DFT results

GGA-PBEsol run on TiO₂ (space group No. 15) finished: unit cell volume (48 atoms) = 785.1 Å³, volume per atom = 16.36 Å³
GGA-PBE run on Ti₃V₂Zn₄B₁₀ (space group No. 160) finished: unit cell volume (hexagonal axes, Z = 3) = 574.0 Å³
r2SCAN+D3(BJ) run on Nb₃VS₁₀ (space group No. 6) finished: unit cell volume (14 atoms) = 377.4 Å³
r²SCAN run on Ba₄AlSn₃ (space group No. 25) finished: unit cell volume (8 atoms) = 316.6 Å³